Calculated properties

| compound | space group | system | method | frequency of the lowest Γ-point optical mode (negative values denote imaginary frequencies) [cm⁻¹] | one-third of the trace of the high-frequency dielectric tensor | static refractive index n(0) averaged over directions |
|---|---|---|---|---|---|---|
| monoclinic Ba₂Cu₃AgO₄ | C2/m, no. 12 | -1% uniaxial strain along [010] | r2SCAN | 24.26 | 5.505 | 2.346 |
| tetragonal Cs₂SeI₄ | I4/mmm, no. 139 | +2.4% biaxial strain in the (001) plane, other dimensions held | r2SCAN+D3(BJ) | 15.75 | 3.527 | 1.878 |